1. AsLaS [Pnma], holes: r2SCAN with spin–orbit coupling (remark: The undoped crystal's own electrons and holes change the coefficient by 10 μV/K or more up to 10¹⁸ per cm³ at 300 K, up to 10¹⁹ at 600 K and up to 10²⁰ at 900 K, and the second set's often at heavier doping and lower temperature too. Those values, of which some even have their sign reversed, hang on the gap, and on giving electrons and holes the same relaxation time. r2SCAN usually makes a gap too narrow. HSE06 gives these bands a gap of 0.10 eV) thermopower at 300 K for a doping level of 1e+18 cm⁻³ 77 uV/K, thermopower at 300 K for a doping level of 1e+19 cm⁻³ 145 uV/K, thermopower at 300 K for a doping level of 1e+21 cm⁻³ 36 uV/K
2. K3Sb2(NO3)2F7 [C2/m], electrons: r2SCAN with spin–orbit coupling thermopower at 300 K for a doping level of 1e+18 cm⁻³ -706 uV/K, thermopower at 300 K for a doping level of 1e+19 cm⁻³ -507 uV/K, thermopower at 300 K for a doping level of 1e+20 cm⁻³ -307 uV/K, thermopower at 300 K for a doping level of 1e+21 cm⁻³ -93 uV/K
3. AlCoLa2O6 [R-3], mobile electrons: r2SCAN+U with spin–orbit coupling thermopower at 300 K for a doping level of 1e+18 cm⁻³ -628 uV/K, thermopower at 300 K for a doping level of 1e+19 cm⁻³ -430 uV/K, thermopower at 300 K for a doping level of 1e+20 cm⁻³ -238 uV/K, thermopower at 300 K for a doping level of 1e+21 cm⁻³ -83 uV/K
4. Ba2O6TeZn [Fm-3m], mobile electrons: HSE06 with spin–orbit coupling thermopower at 300 K for a doping level of 1e+18 cm⁻³ -317 uV/K, thermopower at 300 K for a doping level of 1e+19 cm⁻³ -138 uV/K, thermopower at 300 K for a doping level of 1e+20 cm⁻³ -36 uV/K
5. chalcopyrite AlAs2In, mobile electrons: HSE06 with spin–orbit coupling thermopower at 300 K for a doping level of 1e+18 cm⁻³ -196 uV/K, thermopower at 300 K for a doping level of 1e+19 cm⁻³ -63 uV/K, thermopower at 300 K for a doping level of 1e+20 cm⁻³ -49 uV/K
6. alpha-N5P3 [C2/c], holes: r2SCAN with spin–orbit coupling thermopower at 300 K for a doping level of 1e+18 cm⁻³ 499 uV/K, thermopower at 300 K for a doping level of 1e+19 cm⁻³ 303 uV/K, thermopower at 300 K for a doping level of 1e+20 cm⁻³ 129 uV/K
7. double perovskite Ba2O6ScTa, mobile electrons: r2SCAN with spin–orbit coupling thermopower at 300 K for a doping level of 1e+18 cm⁻³ -538 uV/K, thermopower at 300 K for a doping level of 1e+19 cm⁻³ -343 uV/K, thermopower at 300 K for a doping level of 1e+20 cm⁻³ -170 uV/K, thermopower at 300 K for a doping level of 1e+21 cm⁻³ -69 uV/K
8. O4TiZn2 [Fd-3m], mobile electrons: r2SCAN with spin–orbit coupling thermopower at 300 K for a doping level of 1e+18 cm⁻³ -830 uV/K, thermopower at 300 K for a doping level of 1e+19 cm⁻³ -632 uV/K, thermopower at 300 K for a doping level of 1e+20 cm⁻³ -434 uV/K, thermopower at 300 K for a doping level of 1e+21 cm⁻³ -238 uV/K
9. F6MgZn2 [P-31m], holes: r2SCAN with spin–orbit coupling thermopower at 300 K for a doping level of 1e+18 cm⁻³ 712 uV/K, thermopower at 300 K for a doping level of 1e+19 cm⁻³ 515 uV/K, thermopower at 300 K for a doping level of 1e+20 cm⁻³ 322 uV/K, thermopower at 300 K for a doping level of 1e+21 cm⁻³ 163 uV/K
10. Ca3S2Se [P-3m1], holes: HSE06 with spin–orbit coupling thermopower at 300 K for a doping level of 1e+18 cm⁻³ 447 uV/K, thermopower at 300 K for a doping level of 1e+19 cm⁻³ 257 uV/K, thermopower at 300 K for a doping level of 1e+20 cm⁻³ 113 uV/K, thermopower at 300 K for a doping level of 1e+21 cm⁻³ 38 uV/K
11. NaPdPS4 [I4/mcm], electrons: r2SCAN with spin–orbit coupling thermopower at 300 K for a doping level of 1e+18 cm⁻³ -542 uV/K, thermopower at 300 K for a doping level of 1e+19 cm⁻³ -346 uV/K, thermopower at 300 K for a doping level of 1e+20 cm⁻³ -168 uV/K, thermopower at 300 K for a doping level of 1e+21 cm⁻³ -48 uV/K
12. InLa2O6Sc [P2_1/c], mobile electrons: HSE06 with spin–orbit coupling thermopower at 300 K for a doping level of 1e+18 cm⁻³ -439 uV/K, thermopower at 300 K for a doping level of 1e+19 cm⁻³ -251 uV/K, thermopower at 300 K for a doping level of 1e+20 cm⁻³ -120 uV/K, thermopower at 300 K for a doping level of 1e+21 cm⁻³ -43 uV/K